Calculated properties

Formula & Space group & Method & Result \\
\hline
Ba2SrCr2O8 & P1 & HSE & magnitude of the largest Cr magnetic moment within atomic spheres 0.77 μ_B \\
Np₂NiK₃O₉ & P3̄m1, no. 164 & HSE & magnitude of the largest Ni magnetic moment within atomic spheres 1.71 μ_B; magnitude of the largest Np magnetic moment within atomic spheres 1.07 μ_B \\
cubic MnZrF6 & Fm-3m & HSE & magnitude of the largest Mn magnetic moment within atomic spheres 4.29 μ_B \\
Hg-1223 (Hg-1223) & - & HSE & magnitude of the largest Cu magnetic moment within atomic spheres 0.65 μ_B \\
MnH₂I₅ & P1, no. 1 & HSE & magnitude of the largest Mn magnetic moment within atomic spheres 4.48 μ_B; magnitude of the largest I magnetic moment within atomic spheres 0.22 μ_B \\
MnPbNa₂Cl₆ & R3, no. 146 & HSE & magnitude of the largest Mn magnetic moment within atomic spheres 4.50 μ_B \\
MgCoO₅P & P1̄, no. 2 & HSE & magnitude of the largest Co magnetic moment within atomic spheres 2.97 μ_B \\
ZrMnO₃ & R3c, no. 161 & HSE & magnitude of the largest Mn magnetic moment within atomic spheres 4.18 μ_B \\
MnFr₂F₆ & Fm3̄m, no. 225 & HSE & magnitude of the largest Mn magnetic moment within atomic spheres 2.54 μ_B \\
Mn₄Co₂CaO₁₂ & P1, no. 1 & HSE & magnitude of the largest Mn magnetic moment within atomic spheres 2.63 μ_B \\
RhPbAg₂F₈ & P2/m, no. 10 & HSE & magnitude of the largest Ag magnetic moment within atomic spheres 0.23 μ_B; magnitude of the largest Rh magnetic moment within atomic spheres 0.20 μ_B \\
MnCoMgO₄ & P2/m, no. 10 & HSE & magnitude of the largest Mn magnetic moment within atomic spheres 2.69 μ_B; magnitude of the largest Co magnetic moment within atomic spheres 2.63 μ_B \\